Computed values

crystal  symmetry  method  remark  result
tetragonal Rh3TiY2  P4/mmm  r2SCAN+SOC  -  volume of the unit cell (6 atoms) 108.9 Å³
AcRh2Al5  Immm  DFT (r2SCAN)  -  unit cell volume (Z = 2) 302.1 Å³
tetragonal Au2Y3  P4/mbm  MACE-MPA-0 (machine-learned potential)  -  unit cell volume (10 atoms) 257.9 Å³
B1 ScP  -  DFT (r2SCAN)  -  cell volume 150.4 Å³; number of atoms in the cell 8
Er2NiSn6  Cmmm  DFT (r2SCAN)  -  volume of the unit cell 427.7 Å³; number of formula units Z 2
LiMgAs  F-43m  r2SCAN+rVV10  -  unit cell volume (12 atoms) 232.4 Å³
trigonal Ta3C2  P-3m1  DFT (r2SCAN)  -  cell volume V 255.2 Å³; number of formula units Z 4; volume per atom 12.76 Å³
NiAs-type BiRh  P6_3/mmc  DFT (PBE)  -  cell volume 89.49 Å³; number of formula units Z 2
monoclinic InAgTe2  C2/m  DFT (r2SCAN)  -  unit cell volume (Z = 2) 217.8 Å³; volume per atom 27.23 Å³
reidite-type HfSiO4  -  DFT (r2SCAN)  -  unit cell volume (24 atoms) 230.9 Å³; volume per atom 9.622 Å³
triclinic C6H5ClN2  P-1  HSE06+D3(BJ)  doubtful: the cell isn't fully relaxed  unit cell volume (Z = 2) 322.9 Å³
monoclinic Hg6Mg4Te5S3Se2  C2  hybrid DFT (HSE06)  -  cell volume 1203 Å³; number of formula units Z 2